Simulation summary

Task: estimate the r²SCAN+rVV10 result for InGa2Sb3 in Cc (at a temperature of 600 K).
Answer: 50% thermal conductivity accumulation frequency 28 cm⁻¹ and 90% thermal conductivity accumulation frequency 81 cm⁻¹

Q: What does r²SCAN give for WAlCN in Pnnm?
A: The magnetic moment per atom is 0.0 Bohr magnetons per atom.